r2SCAN gives Hg2SnSiP4 in #82 a powder d of 170 pm/V, a largest d with pump and harmonic polarised alike of 232 pm/V and a Miller ratio of 0.093 pm/V. r2SCAN gives PbReO4Cl in Pmn21 a powder d of 1.76 pm/V, a largest d with pump and harmonic polarised alike of 2.88 pm/V and a Miller ratio of 0.059 pm/V. r2SCAN predicts that Ba3SnO4 in #31 has a powder d of 1.92 pm/V, a largest d with pump and harmonic polarised alike of 2.90 pm/V and a Miller ratio of 0.042 pm/V. r2SCAN gives Hf2(PO4)2(SO4) in #9 a powder d of 0.38 pm/V, a largest d with pump and harmonic polarised alike of 0.52 pm/V and a Miller ratio of 0.078 pm/V. r2SCAN predicts that WMo2Se6 in #156 has a powder d of 4.22 pm/V, a largest d with pump and harmonic polarised alike of 6.17 pm/V and a Miller ratio of 0.003 pm/V. r2SCAN gives In7GaP8 in #216 a powder d of 57.5 pm/V, a largest d with pump and harmonic polarised alike of 78.6 pm/V, a refractive index of 3.108 and a Miller ratio of 0.089 pm/V.